Computed values

Within SevenNet-l3i5 (machine-learned potential), nickel (space group I4/mmm) is found to have a conventional cell volume of 21.73 Å³ and a number of atoms in the cell of 2.

Within DFT-LDA, Mg2LaAs2 (space group P-3m1) is found to have a unit cell volume of 115.0 Å³ and a number of atoms in the cell of 5.